Computed values

We ran MACE-MPA-0 (machine-learned potential) on hexagonal LaRu6Sn4Y (space group P6/mmm) and found that its conventional cell volume is 237.1 Å³, its number of atoms in the cell is 12 and its volume per atom is 19.76 Å³.
We ran hybrid DFT (HSE06) on AgAlTe2 (space group P42/m) and found that its conventional cell volume (8 atoms) is 311.3 Å³ and its volume per atom is 38.92 Å³.
When orthorhombic ordered Sn0.1Si0.5Ge0.4 (space group Imm2) is calculated with DFT-PBEsol, the conventional cell volume is 446.2 Å³, the number of atoms in the cell is 20 and the volume per atom is 22.31 Å³.
We ran MS0 on monoclinic OSSc (space group Cm) and found that its conventional cell volume (Z = 4) is 188.1 Å³ and its volume per atom is 15.68 Å³.